First-principles data

Crystal & Symmetry & Case & Theory & Remark & Result \\
\hline
Zr$_{3}$As$_{2}$O$_{3}$ & #63 & - & SevenNet-l3i5 (machine-learned potential) & - & lowest optical phonon at the zone centre (negative if imaginary) -243.5 cm⁻¹ \\
Rb2PdF2Br2 & Pmm2 & - & DFT-r2SCAN & - & lowest optical phonon at the zone centre (negative if imaginary) 50.61 cm⁻¹; mean electronic relative permittivity 2.723; long-wavelength refractive index (mean over directions) 1.650 \\
plumbic oxide (PbO$_{2}$) & #141 & +3% (100) biaxial strain & DFT-PBEsol & - & lowest optical phonon at the zone centre (negative if imaginary) 71.92 cm⁻¹ \\
GaCoBa$_{2}$ & #160 & lattice parameters set to Ba$_{2}$PtGa values & DFT-HSE06 & - & lowest optical phonon at the zone centre (negative if imaginary) -66.10 cm⁻¹ \\
cubic Laves phase Cr$_{2}$Ta & - & uniaxially strained by +2% along [111], zero transverse strain & DFT-HSE06 & - & lowest optical phonon at the zone centre (negative if imaginary) 147.2 cm⁻¹ \\
NiRuMo$_{6}$ & #200 & - & DFT-HSE06 & - & lowest optical phonon at the zone centre (negative if imaginary) 82.18 cm⁻¹ \\
PbSc$_{3}$O & #221 & - & DFT-HSE06 & - & lowest optical phonon at the zone centre (negative if imaginary) 131.3 cm⁻¹ \\
BiAgLi$_{2}$S$_{4}$ & #121 & - & DFT-r2SCAN & - & lowest optical phonon at the zone centre (negative if imaginary) 52.00 cm⁻¹ \\
Zn4SSeTe2 & R3m & - & DFT-r2SCAN & - & lowest optical phonon at the zone centre (negative if imaginary) 37.49 cm⁻¹ \\
HgCdBe$_{2}$Te$_{4}$ & #82 & - & DFT-HSE06 & - & lowest optical phonon at the zone centre (negative if imaginary) 43.11 cm⁻¹ \\
In3GaTe2SeS & Cm & - & HSE06+D3(BJ) & - & lowest optical phonon at the zone centre (negative if imaginary) 40.12 cm⁻¹ \\
Zn$_{4}$HgSTe$_{4}$ & #160 & uniaxially strained by +1% along [1$\bar{1}$00], zero transverse strain & PET-MAD-S 1.6 (machine-learned potential) & - & lowest optical phonon at the zone centre (negative if imaginary) 22.04 cm⁻¹ \\
CuAsTe & #62 & - & DFT-r2SCAN & metallic, and in good metals electrons carry most of the heat; the lattice part leaves out scattering by electrons, so may be too high & lowest optical phonon at the zone centre (negative if imaginary) 36.52 cm⁻¹; mean lattice thermal conductivity at 300 K 6.914 W/(m K); mean lattice thermal conductivity at 300 K with a single isotope of each element 7.022 W/(m K) \\
CAS2 (CaAl$_{2}$Si$_{2}$O$_{8}$) & #147 & - & AM05 & - & lowest optical phonon at the zone centre (negative if imaginary) 113.8 cm⁻¹ \\
GaRu$_{2}$YSi & #107 & - & MACE-MPA-0 (machine-learned potential) & - & lowest optical phonon at the zone centre (negative if imaginary) 99.11 cm⁻¹ \\
CuMo & #51 & - & DFT-HSE06 & - & lowest optical phonon at the zone centre (negative if imaginary) -108.9 cm⁻¹ \\
NbMgI$_{4}$ & #166 & lattice parameters set to MgVI$_{4}$ values & rVV10 & - & lowest optical phonon at the zone centre (negative if imaginary) 21.50 cm⁻¹ \\
Cd4Hg2STe5 & P3m1 & +2% biaxial strain in the (0001) plane & Stillinger-Weber (force field) & - & lowest optical phonon at the zone centre (negative if imaginary) 23.18 cm⁻¹ \\
Au$_{2}$VNb & #123 & +1.5% (110) biaxial strain & PET-OMat-S (machine-learned potential) & - & lowest optical phonon at the zone centre (negative if imaginary) 61.21 cm⁻¹ \\
MoSi2-type Au2Al & I4/mmm & +0.8% uniaxial strain along [110] & PET-OMat-S (machine-learned potential) & - & lowest optical phonon at the zone centre (negative if imaginary) 72.75 cm⁻¹ \\
hexagonal cadmium(II) telluride & - & shear strain of +3% between the [11$\bar{2}$0] and [1$\bar{1}$00] directions & DFT-HSE06 & - & lowest optical phonon at the zone centre (negative if imaginary) 30.04 cm⁻¹ \\
germanium disulphide (GeS$_{2}$) & #152 & - & HISS & - & lowest optical phonon at the zone centre (negative if imaginary) 57.52 cm⁻¹ \\
Al$_{4}$GaAs$_{4}$P & #119 & - & GFN1-xTB (tight binding) & - & lowest optical phonon at the zone centre (negative if imaginary) 52.81 cm⁻¹ \\
Ag$_{3}$LiY$_{2}$Ba$_{2}$ & #107 & -1.5% [001] uniaxial strain & DFT-HSE06 & - & lowest optical phonon at the zone centre (negative if imaginary) 46.06 cm⁻¹ \\